DFT results

| Crystal | Space group | Functional | 450 nm reflectance [%] | 550 nm reflectance [%] | 633 nm reflectance [%] | 650 nm reflectance [%] |
|---|---|---|---|---|---|---|
| rhombohedral Mo₂N | R3̄m | r²SCAN | 53 | 48 | 54 | 56 |